DFT (PBEsol) gives Al4OsRu3 (#229) a mean linear thermal expansion coefficient at 300 K of 7.755 10⁻⁶/K, a mean Grüneisen parameter at 300 K of 1.878, a heat capacity at constant pressure at 300 K of 183.60 J/(mol K) and an entropy at 298.15 K of 207.84 J/(mol K).

PBEsol, quasi-harmonic to first order, at constant pressure, with the electrons' part, if any predicts that RhCo2GdB2 (#65) has a heat capacity at constant pressure at 300 K by PBEsol of 129.6 J/(mol K).

DFT (PBEsol) predicts that LiInO2 (I41/amd) has a lowest optical phonon at the zone centre (negative if imaginary) of 125.8 cm⁻¹, a mean linear thermal expansion coefficient at 300 K of 15.31 10⁻⁶/K, a mean Grüneisen parameter at 300 K of 1.272, a heat capacity at constant pressure at 300 K of 83.68 J/(mol K) and an entropy at 298.15 K of 86.24 J/(mol K).

DFT (PBEsol) gives HgCdY2 (#123) a mean linear thermal expansion coefficient at 300 K of 13.33 10⁻⁶/K, a mean Grüneisen parameter at 300 K of 1.642, a heat capacity at constant pressure at 300 K of 102.64 J/(mol K) and an entropy at 298.15 K of 192.44 J/(mol K).

a learned potential, quasi-harmonic to first order, at constant pressure, on a structure that the potential relaxed and DFT didn't gives AgK4RbSb2 (#166) a heat capacity at constant pressure at 300 K by a learned potential of 203.2 J/(mol K).

r2SCAN+rVV10, harmonic predicts that ScH6B (#50) has a ratio of the lowest phonon gap's upper edge to its lower (1 if there is no gap) by r2SCAN of 1.34, a zero-point energy by r2SCAN of 191.0 meV per atom, a vibrational entropy at 298 K by r2SCAN of 62.4 J/(mol K) and a harmonic heat capacity at 298 K by r2SCAN of 75.2 J/(mol K).

a learned potential, harmonic, at constant volume, on a structure that the potential relaxed and DFT didn't predicts that O3-type CoNaO2 has a harmonic heat capacity at 298 K by a learned potential of 72.0 J/(mol K).

DFT (PBEsol) predicts that KYO2 (R-3m) has a lowest optical phonon at the zone centre (negative if imaginary) of 106.6 cm⁻¹, a mean linear thermal expansion coefficient at 300 K of 12.59 10⁻⁶/K, a thermal expansion coefficient across the c axis at 300 K of 9.835 10⁻⁶/K, a thermal expansion coefficient along the c axis at 300 K of 18.10 10⁻⁶/K, a mean Grüneisen parameter at 300 K of 1.438 and a heat capacity at constant pressure at 300 K of 87.44 J/(mol K).

DFT (PBEsol) gives MgCdSe2 (#156) a lowest optical phonon at the zone centre (negative if imaginary) of 40.61 cm⁻¹, a mean linear thermal expansion coefficient at 300 K of 3.497 10⁻⁶/K, a thermal expansion coefficient across the c axis at 300 K of 4.385 10⁻⁶/K, a thermal expansion coefficient along the c axis at 300 K of 1.720 10⁻⁶/K, a mean Grüneisen parameter at 300 K of 0.363 and a heat capacity at constant pressure at 300 K of 94.32 J/(mol K).

PET-OMAD, anharmonic (SCPH), at 300 K, on a structure that the potential relaxed and DFT didn't gives Y2GeS (R-3m) (temperature: 300) a volume at 300 K by SCPH in a learned potential of 22.84 Å³ per atom and a vibrational entropy at 300 K by SCPH in a learned potential of 126.4 J/(mol K).

DFT (PBEsol) predicts that Pt (#225) has a mean linear thermal expansion coefficient at 300 K of 8.148 10⁻⁶/K, a mean Grüneisen parameter at 300 K of 2.553, a heat capacity at constant pressure at 300 K of 25.75 J/(mol K) and an entropy at 298.15 K of 40.44 J/(mol K). Experiment gives it a linear thermal expansion coefficient of 9 10⁻⁶/K (fcc, 293 K), a Grüneisen parameter of 2.54 (derived from expansion, compressibility and heat capacity), a heat capacity of 25.9 J/(mol K) (fcc, 298 K) and a standard entropy of 41.63 J/(mol K) (298.15 K).

DFT (PBEsol) predicts that B2 RuTi (#221) (at 3 GPa) has a mean linear thermal expansion coefficient at 300 K of 5.969 10⁻⁶/K, a mean Grüneisen parameter at 300 K of 1.634, a heat capacity at constant pressure at 300 K of 45.92 J/(mol K) and an entropy at 298.15 K of 51.40 J/(mol K).

PET-OMAD-S (machine-learned potential) gives TaHf2C3 (#164) a lowest optical phonon at the zone centre (negative if imaginary) of 112.4 cm⁻¹, a mean linear thermal expansion coefficient at 300 K of 5.843 10⁻⁶/K, a thermal expansion coefficient across the c axis at 300 K of 6.005 10⁻⁶/K, a thermal expansion coefficient along the c axis at 300 K of 5.520 10⁻⁶/K, a mean Grüneisen parameter at 300 K of 1.696 and a heat capacity at constant pressure at 300 K of 112.86 J/(mol K).

r2SCAN, harmonic gives ScCuBe4 (Cmmm) a ratio of the lowest phonon gap's upper edge to its lower (1 if there is no gap) by r2SCAN of 1.04, a zero-point energy by r2SCAN of 70.7 meV per atom and a vibrational entropy at 298 K by r2SCAN of 98.4 J/(mol K).

DFT (PBEsol) gives Cu4I3Br (#215) a mean linear thermal expansion coefficient at 300 K of 14.16 10⁻⁶/K, a mean Grüneisen parameter at 300 K of 1.318, a heat capacity at constant pressure at 300 K of 197.36 J/(mol K), an entropy at 298.15 K of 355.36 J/(mol K) and a birefringence (extraordinary less ordinary index) of 0.000.

DFT (PBEsol) predicts that SnNiHf half-Heusler has a mean linear thermal expansion coefficient at 300 K of 7.906 10⁻⁶/K, a mean Grüneisen parameter at 300 K of 1.564, a heat capacity at constant pressure at 300 K of 71.46 J/(mol K) and an entropy at 298.15 K of 99.03 J/(mol K).

DFT (PBEsol) predicts that alpha-AlF3 has an entropy at 298.15 K of 68.56 J/(mol K). Experiment gives AlF3 (R-3c) a standard entropy of 67 J/(mol K) (298 K).

DFT-LDA predicts that rock-salt ScAs has a mean linear thermal expansion coefficient at 300 K of 10.22 10⁻⁶/K, a mean Grüneisen parameter at 300 K of 1.524, a heat capacity at constant pressure at 300 K of 47.02 J/(mol K) and an entropy at 298.15 K of 57.20 J/(mol K).

harmonic phonons (r2SCAN+U, with PBEsol+U's Born charges) gives Co2NiLi6O6F3 (#12) a ratio of the lowest phonon gap's upper edge to its lower (1 if there is no gap) by r2SCAN+U of 1, a zero-point energy by r2SCAN+U of 71.7 meV per atom, a vibrational entropy at 298 K by r2SCAN+U of 268 J/(mol K) and a harmonic heat capacity at 298 K by r2SCAN+U of 335 J/(mol K).

r2SCAN+U, quasi-harmonic to first order, at constant pressure, with the electrons' part, if any gives Mn7O8 (#225) a heat capacity at constant pressure at 300 K by r2SCAN+U of 314 J/(mol K).

PET-OMAD-S (machine-learned potential) gives KLiSe (P4/nmm) a lowest optical phonon at the zone centre (negative if imaginary) of 89.95 cm⁻¹, a mean linear thermal expansion coefficient at 300 K of 29.79 10⁻⁶/K, a thermal expansion coefficient across the c axis at 300 K of 25.10 10⁻⁶/K, a thermal expansion coefficient along the c axis at 300 K of 39.16 10⁻⁶/K, a mean Grüneisen parameter at 300 K of 1.351 and a heat capacity at constant pressure at 300 K of 72.03 J/(mol K).

PET-OMAD-S (machine-learned potential) gives VMoC2 (#164) an entropy at 298.15 K of 58.68 J/(mol K).

a learned potential, quasi-harmonic to first order, at constant pressure, on a structure that the potential relaxed and DFT didn't predicts that CoZr2 (#140) has a heat capacity at constant pressure at 300 K by a learned potential of 72.3 J/(mol K).

r2SCAN, harmonic predicts that GaAg2Te2I (#119) (element: Ag) has a ratio of the lowest phonon gap's upper edge to its lower (1 if there is no gap) by r2SCAN of 1.09, a zero-point energy by r2SCAN of 18.5 meV per atom, a vibrational entropy at 298 K by r2SCAN of 295.8 J/(mol K), a mean frequency of Ag's vibrations by r2SCAN of 73 cm⁻¹ and a mean force constant of Ag by r2SCAN of 46 N/m.